Calculated properties

Crystal  Space group  Method  Result
Li₂MgTa₂O₇  Cm, #8  r2SCAN  cell volume 264.5 Å³; number of formula units Z 2
TeAsBr  C2/m  r2SCAN+rVV10  cell volume (Z = 4) 343.8 Å³
V₇MnGa₄N₄  P6₃mc, #186  r2SCAN  cell volume 373.8 Å³; number of atoms in the cell 32
Ti₂NbSiGe₅  C2, #5  r2SCAN+rVV10  cell volume 278.5 Å³; number of atoms in the cell 18
La₃YO₆  Cm, #8  PBE  cell volume 318.5 Å³; number of formula units Z 2
RbNaEuNbO₅  P4/nmm, #129  r2SCAN  cell volume 270.2 Å³; number of formula units Z 2
Pb2Sn2S3Se  Cm  SevenNet-l3i5 (machine-learned potential)  cell volume 427.3 Å³; number of formula units Z 2
Pd₄Pt₂Zn  C2/m, #12  r2SCAN  cell volume (Z = 2) 206.6 Å³
Mg3ZnO4  Pmmm  PBEsol  cell volume 75.60 Å³; number of formula units Z 1
BaScGeF  P4/nmm  r2SCAN  cell volume 202.4 Å³; number of formula units Z 2; volume per atom 25.30 Å³
Pd₃Sn  Pmmn, #59  PBE  cell volume 134.4 Å³; number of atoms in the cell 8; volume per atom 16.80 Å³
NbMoRuC  P-6m2  PBEsol  cell volume (8 atoms) 104.5 Å³; volume per atom 13.06 Å³
Zr₃Tc₂Zn  P-3m1, #164  r2SCAN  cell volume (Z = 1) 107.3 Å³
RbTbSe₂  R-3m, #166  LAK  cell volume (hexagonal axes) 378.4 Å³; number of formula units Z 3
RbInSe  Cmcm, #63  r2SCAN  cell volume 406.0 Å³; number of formula units Z 4
MnRu5  Amm2  PET-OMat-S (machine-learned potential)  cell volume (Z = 2) 160.2 Å³
MoSTe  R3m, #160  PBE+D3(BJ)  cell volume (hexagonal axes) 181.2 Å³; number of atoms in the cell 9
CuSe2Br  P21/c  r2SCAN+D4  cell volume 405.9 Å³; number of formula units Z 4
BaSnHfTiO₆  F-43m, #216  MACE-MPA-0+D3(BJ) (machine-learned potential)  cell volume (Z = 4) 535.4 Å³
Al₃Cr₂V₃O₁₂  R3, #146  r2SCAN+U  cell volume (hexagonal axes, 60 atoms) 565.8 Å³; volume per atom 9.430 Å³
NbVPt₂  Cmmm, #65  r2SCAN  cell volume 122.8 Å³; number of formula units Z 2; volume per atom 15.35 Å³
LiSbTe2  R-3m  rSCAN  cell volume (hexagonal axes) 345.0 Å³; number of atoms in the cell 12; volume per atom 28.75 Å³
CdHgSSe  P3m1, #156  PW91  cell volume 115.1 Å³; number of formula units Z 1; volume per atom 28.78 Å³
SrRhGe₂Si  I4mm, #107  SevenNet-0 (machine-learned potential)  cell volume 198.0 Å³; number of atoms in the cell 10
Ca2Al2S5  C2/c  HSE06  cell volume (72 atoms) 1647 Å³
aluminium oxide (Al₂O₃)  R3m, #160  r2SCAN  cell volume (hexagonal axes) 135.4 Å³; number of formula units Z 3
h-scandium mononitride  -  PBE  cell volume (4 atoms) 54.04 Å³
lanthanum monosilicide (LaSi)  Cmcm, #63  r2SCAN  cell volume (16 atoms) 413.0 Å³
Pb₂Cd₆Se₄Te₃S  Fmm2, #42  r2SCAN  cell volume 2123 Å³; number of atoms in the cell 64; volume per atom 33.17 Å³
AlHSiO4  P2/m  PBE  cell volume 52.36 Å³; number of formula units Z 1; volume per atom 7.480 Å³
B20 nickel monosilicide  P2₁3, #198  PBEsol  cell volume (Z = 4) 89.14 Å³
SnP₂S₆  R3, #146  PBE0  cell volume (hexagonal axes) 703.9 Å³; number of formula units Z 3